{"compound": "HfZrSeS5", "space_group": "Pm", "method": "DFT-HSE06", "optical dielectric constant": 6.89, "refractive index n": 2.62, "double refraction": 0.499, "reflectivity below the band gap": 0.201, "high-frequency polarizability α∞ [Å³ per formula unit]": 26.9}
{"compound": "Cd₅Se₄S", "space_group": "No. 156", "method": "r2SCAN and r2SCAN+rVV10", "optical dielectric constant": 6.19, "ionic dielectric constant": 3.29, "refractive index n": 2.49, "double refraction": 0.010, "reflectivity below the band gap": 0.182, "high-frequency polarizability α∞ [Å³ per formula unit]": 41.9}
{"compound": "K3Sc(PO4)2", "space_group": "P-3", "method": "DFT-r2SCAN", "optical dielectric constant": 2.75, "ionic dielectric constant": 7.31, "refractive index n": 1.66, "double refraction": 0.050, "reflectivity below the band gap": 0.061, "high-frequency polarizability α∞ [Å³ per formula unit]": 17.2}
{"compound": "AsSF", "space_group": "P21/m", "method": "r2SCAN and r2SCAN+rVV10", "optical dielectric constant": 4.50, "ionic dielectric constant": 1.97, "refractive index n": 2.12, "double refraction": 0.765, "reflectivity below the band gap": 0.129, "high-frequency polarizability α∞ [Å³ per formula unit]": 7.95}
{"compound": "InBr3", "space_group": "C2/m", "method": "DFT-HSE06", "optical dielectric constant": 3.74, "refractive index n": 1.93, "double refraction": 0.131, "reflectivity below the band gap": 0.101, "high-frequency polarizability α∞ [Å³ per formula unit]": 14.1}
{"compound": "CdBeS₂", "space_group": "No. 122", "method": "DFT-r2SCAN", "optical dielectric constant": 5.37, "frequency of the lowest Γ-point optical mode [1/cm]": 77, "highest phonon frequency at Γ with the non-analytical term correction [1/cm]": 575, "average frequency ω_avg of the polar lattice vibrations [1/cm]": 200}
{"compound": "InCrSbO₆", "space_group": "No. 102", "method": "DFT-HSE06", "optical dielectric constant": 5.25, "refractive index n": 2.29, "double refraction": 0.027, "reflectivity below the band gap": 0.154, "high-frequency polarizability α∞ [Å³ per formula unit]": 14.2}
{"compound": "silver metaniobate", "space_group": "No. 221", "method": "DFT-HSE06", "optical dielectric constant": 5.96, "refractive index n": 2.44, "double refraction": 0.000, "reflectivity below the band gap": 0.175, "high-frequency polarizability α∞ [Å³ per formula unit]": 9.24}
{"compound": "Ba₉Sc₂Si₆O₂₄", "space_group": "No. 148", "method": "DFT-r2SCAN", "optical dielectric constant": 3.35, "ionic dielectric constant": 11.8, "refractive index n": 1.83, "double refraction": 0.012, "reflectivity below the band gap": 0.086, "high-frequency polarizability α∞ [Å³ per formula unit]": 64.9}
{"compound": "CaY2HfO6", "space_group": "R3", "method": "DFT-r2SCAN", "optical dielectric constant": 3.81, "ionic dielectric constant": 10.6, "refractive index n": 1.95, "double refraction": 0.052, "reflectivity below the band gap": 0.104, "high-frequency polarizability α∞ [Å³ per formula unit]": 16.1}
{"compound": "SiBPN₄", "space_group": "No. 146", "method": "DFT-HSE06", "optical dielectric constant": 3.46, "refractive index n": 1.86, "double refraction": 0.021, "reflectivity below the band gap": 0.091, "high-frequency polarizability α∞ [Å³ per formula unit]": 8.83}
{"compound": "WMoO₆", "space_group": "No. 38", "method": "DFT-r2SCAN", "optical dielectric constant": 5.11, "ionic dielectric constant": 60.5, "refractive index n": 2.26, "double refraction": 0.429, "reflectivity below the band gap": 0.149, "high-frequency polarizability α∞ [Å³ per formula unit]": 15.6}